Crystal & Space group & System & Method & Remark & Result & experiment \\
\hline
ordered LaP$_{0.5}$As$_{0.5}$(110) & P4/mmm, #123 & film 6.0 angstroms in thickness & HSE & - & calculated E$_{g}$ (direct) 0.459 eV & - \\
Nb4SiC2As & P-6m2 & - & r²SCAN & - & orbital-resolved DOS at E$_{F}$ for Nb 4d (eV⁻¹ per Nb atom) 0.45; orbital-resolved DOS at E$_{F}$ for Si 3p (eV⁻¹ per Si atom) 0.21; orbital-resolved DOS at E$_{F}$ for C 2p (eV⁻¹ per C atom) 0.079; orbital-resolved DOS at E$_{F}$ for As 4s (eV⁻¹ per As atom) 0.018; orbital-resolved DOS at E$_{F}$ for As 4p (eV⁻¹ per As atom) 0.12 & - \\
SrC$_{2}$ & Immm, #71 & - & r²SCAN & - & energy above the ground-state hull 16 meV atom⁻¹; cohesive energy per atom 5.81 eV atom⁻¹; ρ 3.16 g/cm³ & SrC2 (tetragonal, I4/mmm): density 3.2 g/cm³ \\
Na2DyYS4 & P2/m & - & r²SCAN & - & hole effective mass along the a axis 0.85 mₑ; b-axis hole effective mass 0.86 mₑ; out-of-plane hole effective mass (⊥ ab) 2.2 mₑ & - \\
Ba3Sc2ZrO9 & P-3m1 & +4.5% biaxial strain in the (11-20) plane, other dimensions held & HSEsol+SOC & - & calculated bandgap energy 0.0 eV & - \\
Si$_{7}$C & I$\bar{4}$2m, #121 & N atom occupying a C lattice site ($\mathrm{N_{C}}$), 1 in every 8 substituted & DFT-LDA & doubtful: it includes the strain energy of another functional's geometry & substitutional energy -0.9 eV & - \\
CeGa & Cmcm, #63 & - & GGA-PBEsol & - & average Fermi velocity 0.672 10⁵ m/s; spin polarization P close to the Fermi level 73.09 %; largest single-site spin moment (m$_{max}$) 0.592 μB & - \\
ScPtBi & F-43m & - & r²SCAN & - & incompressibility 110 GPa & - \\
Y3Te2Se & I4/mmm & (100) surface, 8.4 Å film & r²SCAN & - & work function Φ 3.1 eV & - \\
Ti4MoCo5 & P4/mmm & - & r²SCAN & - & volume 13 Å3/atom & - \\
Ta$_{2}$V & Cmcm, #63 & - & r²SCAN & - & ⟨V$_{Bader}$⟩(Ta) 18.7 Å^3; ⟨V$_{Bader}$⟩(V) 12.8 Å^3 & - \\
melt-quenched amorphous Hf$_{0.59}$Al$_{0.29}$Zr$_{0.12}$O$_{1.855}$ & - & - & r²SCAN+rVV10 & a learned potential made the glass; this method failed its lab check; its conductivities tend to be low & Allen-Feldman thermal conductivity at 100 K 0.392 W/(m K); Allen-Feldman thermal conductivity at 150 K 0.559 W/(m K); Allen-Feldman thermal conductivity at 200 K 0.692 W/(m K); Allen-Feldman thermal conductivity at 250 K 0.792 W/(m K); Allen-Feldman thermal conductivity at 400 K 0.959 W/(m K); Allen-Feldman thermal conductivity at 500 K 1.01 W/(m K) & - \\
Hf$_{2}$RuPdSb$_{2}$ & I$\bar{4}$2d, #122 & holes & r²SCAN with spin–orbit coupling & The undoped crystal's own electrons and holes change the coefficient by 10 μV/K or more up to 10¹⁸ per cm³ at 900 K, and the second set's often at heavier doping and lower temperature too. Those values hang on the gap, and on giving electrons and holes the same relaxation time. HSE06 gives these bands a gap of 1.12 eV & 300 K Seebeck coefficient when doped to 1e+18 carriers per cubic centimeter 567 uV/K; 300 K Seebeck coefficient when doped to 1e+19 carriers per cubic centimeter 370 uV/K; 300 K Seebeck coefficient when doped to 1e+20 carriers per cubic centimeter 185 uV/K; 300 K Seebeck coefficient when doped to 1e+21 carriers per cubic centimeter 64 uV/K & - \\
NiCuGaAl & F$\bar{4}$3m, #216 & - & r²SCAN & - & incompressibility 157 GPa & - \\
HfZrRh & I4mm, #107 & - & r²SCAN & - & modulus of elasticity in shear 57.8 GPa; E-modulus 153 GPa; lateral contraction ratio ν 0.33; ρ 10.9 g/cm³; bulk modulus 148 GPa; A$_{U}$ 0.19 & - \\
CsCrPuCl$_{6}$ & C2, #5 & - & r²SCAN+U & - & mean net atomic charge of Cs from Bader analysis 0.91 e; mean net atomic charge of Cr from Bader analysis 1.40 e; mean net atomic charge of Pu from Bader analysis 2.06 e; mean net atomic charge of Cl from Bader analysis -0.73 e & - \\
MgZrRh & P4/nmm, #129 & - & r²SCAN & - & reflection dip wavelength λ$_{dip}$ 580 nm; R at the reflectance dip 50 % & - \\
ordered Hg$_{0.25}$Zn$_{0.75}$O & Pmn2$_{1}$, #31 & - & GW (G0W0@HSE06) & - & quasiparticle weight at the valence band maximum 0.76; QP renormalization factor Z$_{CBM}$ 0.82 & - \\
Se$_{2}$S & C2, #5 & vacant S site ($\mathrm{Va_{S}}$) & r²SCAN+rVV10 with HSE06 band edges & From another starting structure this defect rearranged the whole cell, so a lower form exists, its energies are upper limits, and its levels may be wrong & (0/+) donor level above the valence band 0.19 eV; donor ionization energy (0/+) 1.85 eV; acceptor ionization energy (−/0) 0.88 eV; (−/0) acceptor level below the conduction band 1.17 eV; (2−/−) double acceptor level above the valence band 1.43 eV; (2−/−) double acceptor level below the conduction band 0.62 eV & - \\
HfGeTe & P4/nmm, #129 & - & r²SCAN+rVV10 & - & volume-normalized absorption cross section of a small nanosphere in water (400–700 nm) 9.0 μm²/μm³; volume-normalized absorption cross section of a small nanosphere in water (700–1350 nm) 9.0 μm²/μm³ & - \\
Ta$_{3}$Nb$_{2}$Au & P4/mmm, #123 & - & r²SCAN & - & volume-normalized absorption cross section of a small nanosphere in water (400–700 nm) 15 μm²/μm³; volume-normalized absorption cross section of a small nanosphere in water (700–1350 nm) 3.9 μm²/μm³ & - \\
Sc$_{2}$TiPt$_{3}$ & Immm, #71 & - & r²SCAN & - & Im ε$_{inter}$ at ħω = 3 eV 11; Im ε$_{inter}$ at ħω = 5 eV 13 & - \\
RbNa6Hg4 & P-6m2 & - & r²SCAN & - & DOS at the Fermi level 0.44 per eV per atom & - \\
amorphous Hf$_{0.8}$Ba$_{0.2}$O$_{1.8}$–4H-SiC interface & - & - & dielectric-dependent PBE0 & a learned potential made the glass & calculated E$_{g}$ of the dielectric 6.157 eV & - \\
RhPt3Cu2Al3 & Pmm2 & - & vdW-DF & - & calculated bandgap energy 0.0 eV & - \\
Ca$_{2}$ZnSnO$_{5}$ & Cmc2$_{1}$, #36 & - & r²SCAN & - & ε$_{s}$ 12 & - \\
Y2Mo3O12 & Pba2 & electrons & r²SCAN with spin–orbit coupling & - & largest ratio of power factor to scattering time at 300 K 4.6 ×10¹⁰ W/(m K² s); largest ratio of power factor to scattering time at 600 K 6.5 ×10¹⁰ W/(m K² s); largest ratio of power factor to scattering time at 900 K 6.6 ×10¹⁰ W/(m K² s) & - \\
La2AlNiO6 & C2/m & - & r²SCAN+rVV10 & - & total magnetic moment per atom 0.1 μB/atom & - \\
HgZn$_{5}$Se$_{2}$Te$_{4}$ & P3m1, #156 & - & r²SCAN & - & volume 28 Å3/atom & - \\
CrO(SeO$_{4}$) & P$\bar{1}$, #2 & at T = 300 K & r²SCAN & - & phonon frequency at 50% of cumulative κ$_{lat}$ (grain size 100 nm) 91 cm^-1; phonon frequency at 90% of cumulative κ$_{lat}$ (grain size 100 nm) 348 cm^-1 & - \\
SrEu$_{2}$V$_{2}$O$_{8}$ & R$\bar{3}$m, #166 & - & r²SCAN & - & energy above the ground-state hull 12 meV atom⁻¹; cohesive energy per atom 6.06 eV atom⁻¹; ρ 5.79 g/cm³ & - \\
ScMgPt$_{2}$ & P4/mmm, #123 & - & r²SCAN & - & resistivity–mean free path product along the worst axis 68.3 ×10⁻¹⁶ Ω m² & - \\